DFT results

monoclinic Hf4Co2Al5 (P2/m, monoclinic) was studied in r2SCAN, where its plasma energy equals 2.71 eV, its r.m.s. Fermi speed equals 3.70 ×10⁵ m/s, its resistivity–mean free path product (ρλ) equals 26.4 ×10⁻¹⁶ Ω m², its plasma frequency along the direction where it is lowest equals 1.96 eV, its Drude plasma energy (maximum over directions) equals 3.68 eV and its product of resistivity and electron mean free path along the most favourable axis equals 15.2 ×10⁻¹⁶ Ω m².
Within r2SCAN, Ag2Br2F (Pnma) is found to have a plasma energy of 1.80 eV, a r.m.s. Fermi speed of 1.96 ×10⁵ m/s, a resistivity–mean free path product (ρλ) of 36.7 ×10⁻¹⁶ Ω m², a plasma frequency along the direction where it is lowest of 0.92 eV, a Drude plasma energy (maximum over directions) of 2.41 eV and a product of resistivity and electron mean free path along the most favourable axis of 26.7 ×10⁻¹⁶ Ω m².
orthorhombic Y2Zn5Sn (Cmcm, orthorhombic) was studied in r2SCAN, where its plasma energy equals 3.25 eV, its r.m.s. Fermi speed equals 4.76 ×10⁵ m/s, its resistivity–mean free path product (ρλ) equals 24.7 ×10⁻¹⁶ Ω m², its plasma frequency along the direction where it is lowest equals 1.90 eV, its Drude plasma energy (maximum over directions) equals 4.58 eV and its product of resistivity and electron mean free path along the most favourable axis equals 13.3 ×10⁻¹⁶ Ω m².
Within r2SCAN+rVV10, Y4SiTe2Se (P2/m) is found to have a plasma energy of 3.51 eV, a r.m.s. Fermi speed of 5.81 ×10⁵ m/s, a resistivity–mean free path product (ρλ) of 24.2 ×10⁻¹⁶ Ω m², a plasma frequency along the direction where it is lowest of 2.83 eV, a Drude plasma energy (maximum over directions) of 3.88 eV and a product of resistivity and electron mean free path along the most favourable axis of 20.3 ×10⁻¹⁶ Ω m².
Within r2SCAN, orthorhombic CrNi2Pd6 (Fmmm, orthorhombic) is found to have a plasma energy of 5.64 eV, a r.m.s. Fermi speed of 4.44 ×10⁵ m/s, a resistivity–mean free path product (ρλ) of 8.35 ×10⁻¹⁶ Ω m², a plasma frequency along the direction where it is lowest of 5.47 eV, a Drude plasma energy (maximum over directions) of 5.88 eV and a product of resistivity and electron mean free path along the most favourable axis of 7.63 ×10⁻¹⁶ Ω m².
Within r2SCAN, tetragonal Ta3RhIr2 (P4/mmm, tetragonal) is found to have a plasma energy of 7.14 eV, a r.m.s. Fermi speed of 6.63 ×10⁵ m/s, a resistivity–mean free path product (ρλ) of 6.70 ×10⁻¹⁶ Ω m², a plasma frequency along the direction where it is lowest of 6.73 eV, a Drude plasma energy (maximum over directions) of 7.34 eV and a product of resistivity and electron mean free path along the most favourable axis of 6.16 ×10⁻¹⁶ Ω m².
Within r2SCAN, monoclinic Li2MnTiSe4 (P2/m, monoclinic) is found to have a plasma energy of 1.33 eV, a r.m.s. Fermi speed of 2.97 ×10⁵ m/s, a resistivity–mean free path product (ρλ) of 84.9 ×10⁻¹⁶ Ω m², a plasma frequency along the direction where it is lowest of 0.89 eV, a Drude plasma energy (maximum over directions) of 1.58 eV and a product of resistivity and electron mean free path along the most favourable axis of 60.9 ×10⁻¹⁶ Ω m².
Within r2SCAN, Pt6Cu5 (P-1) is found to have a plasma energy of 3.67 eV, a r.m.s. Fermi speed of 3.17 ×10⁵ m/s, a resistivity–mean free path product (ρλ) of 13.2 ×10⁻¹⁶ Ω m², a plasma frequency along the direction where it is lowest of 3.36 eV, a Drude plasma energy (maximum over directions) of 3.98 eV and a product of resistivity and electron mean free path along the most favourable axis of 12.4 ×10⁻¹⁶ Ω m².
tetragonal Rh5AgIn4 (P4/mmm, tetragonal) was studied in r2SCAN, where its plasma energy equals 4.08 eV, its r.m.s. Fermi speed equals 5.89 ×10⁵ m/s, its resistivity–mean free path product (ρλ) equals 19.4 ×10⁻¹⁶ Ω m², its plasma frequency along the direction where it is lowest equals 3.54 eV, its Drude plasma energy (maximum over directions) equals 4.32 eV and its product of resistivity and electron mean free path along the most favourable axis equals 17.0 ×10⁻¹⁶ Ω m².
Within r2SCAN, Sc3ZrGe2C2 (P3m1) is found to have a plasma energy of 4.32 eV, a r.m.s. Fermi speed of 7.57 ×10⁵ m/s, a resistivity–mean free path product (ρλ) of 21.3 ×10⁻¹⁶ Ω m², a plasma frequency along the direction where it is lowest of 0.82 eV, a Drude plasma energy (maximum over directions) of 5.25 eV and a product of resistivity and electron mean free path along the most favourable axis of 14.3 ×10⁻¹⁶ Ω m².
Within r2SCAN, tetragonal ordered BaIn0.5Ga3.5 (P-4m2, tetragonal) is found to have a plasma energy of 3.96 eV, a r.m.s. Fermi speed of 7.47 ×10⁵ m/s, a resistivity–mean free path product (ρλ) of 25.6 ×10⁻¹⁶ Ω m², a plasma frequency along the direction where it is lowest of 2.59 eV, a Drude plasma energy (maximum over directions) of 4.50 eV and a product of resistivity and electron mean free path along the most favourable axis of 20.7 ×10⁻¹⁶ Ω m².
Within r2SCAN, tetragonal Y2Rh3ZnGa4 (P-4m2, tetragonal) is found to have a plasma energy of 4.60 eV, a r.m.s. Fermi speed of 5.07 ×10⁵ m/s, a resistivity–mean free path product (ρλ) of 12.3 ×10⁻¹⁶ Ω m², a plasma frequency along the direction where it is lowest of 2.89 eV, a Drude plasma energy (maximum over directions) of 5.24 eV and a product of resistivity and electron mean free path along the most favourable axis of 9.40 ×10⁻¹⁶ Ω m².
tetragonal Nb2CrIr9 (P4/mmm, tetragonal) was studied in r2SCAN, where its plasma energy equals 4.94 eV, its r.m.s. Fermi speed equals 5.12 ×10⁵ m/s, its resistivity–mean free path product (ρλ) equals 11.6 ×10⁻¹⁶ Ω m², its plasma frequency along the direction where it is lowest equals 4.31 eV, its Drude plasma energy (maximum over directions) equals 5.22 eV and its product of resistivity and electron mean free path along the most favourable axis equals 10.5 ×10⁻¹⁶ Ω m².
Within r2SCAN, rhombohedral Sr3Pd7Zn2 (R-3m, rhombohedral) is found to have a plasma energy of 3.19 eV, a r.m.s. Fermi speed of 4.51 ×10⁵ m/s, a resistivity–mean free path product (ρλ) of 23.1 ×10⁻¹⁶ Ω m², a plasma frequency along the direction where it is lowest of 3.17 eV, a Drude plasma energy (maximum over directions) of 3.24 eV and a product of resistivity and electron mean free path along the most favourable axis of 21.8 ×10⁻¹⁶ Ω m².
Within r2SCAN, orthorhombic BaLaPd10 (Pmmm, orthorhombic) is found to have a plasma energy of 3.76 eV, a r.m.s. Fermi speed of 3.33 ×10⁵ m/s, a resistivity–mean free path product (ρλ) of 12.6 ×10⁻¹⁶ Ω m², a plasma frequency along the direction where it is lowest of 2.89 eV, a Drude plasma energy (maximum over directions) of 4.65 eV and a product of resistivity and electron mean free path along the most favourable axis of 7.88 ×10⁻¹⁶ Ω m².
Within r2SCAN, tetragonal VMo2Mn5B2 (P4/mbm, tetragonal) is found to have a plasma energy of 2.64 eV, a r.m.s. Fermi speed of 2.10 ×10⁵ m/s, a resistivity–mean free path product (ρλ) of 16.8 ×10⁻¹⁶ Ω m², a plasma frequency along the direction where it is lowest of 2.20 eV, a Drude plasma energy (maximum over directions) of 3.35 eV and a product of resistivity and electron mean free path along the most favourable axis of 10.8 ×10⁻¹⁶ Ω m².
orthorhombic MnU2N3 (Immm, orthorhombic) was studied in r2SCAN, where its plasma energy equals 2.60 eV, its r.m.s. Fermi speed equals 2.52 ×10⁵ m/s, its resistivity–mean free path product (ρλ) equals 21.1 ×10⁻¹⁶ Ω m², its plasma frequency along the direction where it is lowest equals 1.65 eV, its Drude plasma energy (maximum over directions) equals 3.35 eV and its product of resistivity and electron mean free path along the most favourable axis equals 15.3 ×10⁻¹⁶ Ω m².
orthorhombic HfCrCo (Imma, orthorhombic) was studied in r2SCAN, where its plasma energy equals 3.39 eV, its r.m.s. Fermi speed equals 3.01 ×10⁵ m/s, its resistivity–mean free path product (ρλ) equals 13.8 ×10⁻¹⁶ Ω m², its plasma frequency along the direction where it is lowest equals 3.27 eV, its Drude plasma energy (maximum over directions) equals 3.46 eV and its product of resistivity and electron mean free path along the most favourable axis equals 12.5 ×10⁻¹⁶ Ω m².
tetragonal Sr2NiO3Cl (P4/nmm, tetragonal) was studied in r2SCAN+U, where its plasma energy equals 1.24 eV, its r.m.s. Fermi speed equals 2.23 ×10⁵ m/s, its resistivity–mean free path product (ρλ) equals 79.4 ×10⁻¹⁶ Ω m², its plasma frequency along the direction where it is lowest equals 0.15 eV, its Drude plasma energy (maximum over directions) equals 1.51 eV and its product of resistivity and electron mean free path along the most favourable axis equals 53.4 ×10⁻¹⁶ Ω m².
monoclinic La6C2NF3 (C2/m, monoclinic) was studied in r2SCAN, where its plasma energy equals 3.80 eV, its r.m.s. Fermi speed equals 5.47 ×10⁵ m/s, its resistivity–mean free path product (ρλ) equals 19.5 ×10⁻¹⁶ Ω m², its plasma frequency along the direction where it is lowest equals 3.05 eV, its Drude plasma energy (maximum over directions) equals 4.17 eV and its product of resistivity and electron mean free path along the most favourable axis equals 16.6 ×10⁻¹⁶ Ω m².
orthorhombic SrAg2Al10 (Fmmm, orthorhombic) was studied in r2SCAN, where its plasma energy equals 6.14 eV, its r.m.s. Fermi speed equals 8.80 ×10⁵ m/s, its resistivity–mean free path product (ρλ) equals 12.3 ×10⁻¹⁶ Ω m², its plasma frequency along the direction where it is lowest equals 4.93 eV, its Drude plasma energy (maximum over directions) equals 7.29 eV and its product of resistivity and electron mean free path along the most favourable axis equals 9.16 ×10⁻¹⁶ Ω m².
Within r2SCAN, tetragonal YNi2Sb2 (P4/nmm, tetragonal) is found to have a plasma energy of 3.84 eV, a r.m.s. Fermi speed of 5.34 ×10⁵ m/s, a resistivity–mean free path product (ρλ) of 19.0 ×10⁻¹⁶ Ω m², a plasma frequency along the direction where it is lowest of 3.43 eV, a Drude plasma energy (maximum over directions) of 4.02 eV and a product of resistivity and electron mean free path along the most favourable axis of 16.6 ×10⁻¹⁶ Ω m².
cubic Zr4CN3 (Pm-3m, cubic) was studied in r2SCAN, where its plasma energy equals 7.11 eV, its r.m.s. Fermi speed equals 9.08 ×10⁵ m/s and its resistivity–mean free path product (ρλ) equals 9.06 ×10⁻¹⁶ Ω m².
Within r2SCAN+rVV10, hexagonal BaGaBi (P6_3mc, hexagonal) is found to have a plasma energy of 1.30 eV, a r.m.s. Fermi speed of 5.32 ×10⁵ m/s, a resistivity–mean free path product (ρλ) of 157 ×10⁻¹⁶ Ω m², a plasma frequency along the direction where it is lowest of 0.96 eV, a Drude plasma energy (maximum over directions) of 1.44 eV and a product of resistivity and electron mean free path along the most favourable axis of 129 ×10⁻¹⁶ Ω m².
Within r2SCAN, rhombohedral La2Mg5Zn12 (R-3m, rhombohedral) is found to have a plasma energy of 3.68 eV, a r.m.s. Fermi speed of 5.70 ×10⁵ m/s, a resistivity–mean free path product (ρλ) of 21.9 ×10⁻¹⁶ Ω m², a plasma frequency along the direction where it is lowest of 3.56 eV, a Drude plasma energy (maximum over directions) of 3.92 eV and a product of resistivity and electron mean free path along the most favourable axis of 20.4 ×10⁻¹⁶ Ω m².
Within r2SCAN+U, monoclinic Ag2MnO2(PO4) (C2/m, monoclinic) is found to have a plasma energy of 0.63 eV, a r.m.s. Fermi speed of 1.02 ×10⁵ m/s, a resistivity–mean free path product (ρλ) of 144 ×10⁻¹⁶ Ω m², a plasma frequency along the direction where it is lowest of 0.27 eV, a Drude plasma energy (maximum over directions) of 0.83 eV and a product of resistivity and electron mean free path along the most favourable axis of 92.0 ×10⁻¹⁶ Ω m².
Within r2SCAN, orthorhombic Hf2ZnGa (Amm2, orthorhombic) is found to have a plasma energy of 4.89 eV, a r.m.s. Fermi speed of 5.27 ×10⁵ m/s, a resistivity–mean free path product (ρλ) of 11.3 ×10⁻¹⁶ Ω m², a plasma frequency along the direction where it is lowest of 3.95 eV, a Drude plasma energy (maximum over directions) of 6.33 eV and a product of resistivity and electron mean free path along the most favourable axis of 7.02 ×10⁻¹⁶ Ω m².
Within r2SCAN, Sc4Pt7Ga6 (Im-3m) is found to have a plasma energy of 2.92 eV, a r.m.s. Fermi speed of 4.40 ×10⁵ m/s and a resistivity–mean free path product (ρλ) of 26.3 ×10⁻¹⁶ Ω m².
hexagonal TmCuSn (P6_3/mmc, hexagonal) was studied in r2SCAN, where its plasma energy equals 3.40 eV, its r.m.s. Fermi speed equals 5.73 ×10⁵ m/s, its resistivity–mean free path product (ρλ) equals 26.2 ×10⁻¹⁶ Ω m², its plasma frequency along the direction where it is lowest equals 2.39 eV, its Drude plasma energy (maximum over directions) equals 3.80 eV and its product of resistivity and electron mean free path along the most favourable axis equals 22.2 ×10⁻¹⁶ Ω m².
Within r2SCAN, monoclinic Au10ZnIn6 (C2/m, monoclinic) is found to have a plasma energy of 5.37 eV, a r.m.s. Fermi speed of 8.71 ×10⁵ m/s, a resistivity–mean free path product (ρλ) of 15.9 ×10⁻¹⁶ Ω m², a plasma frequency along the direction where it is lowest of 4.61 eV, a Drude plasma energy (maximum over directions) of 6.23 eV and a product of resistivity and electron mean free path along the most favourable axis of 12.3 ×10⁻¹⁶ Ω m².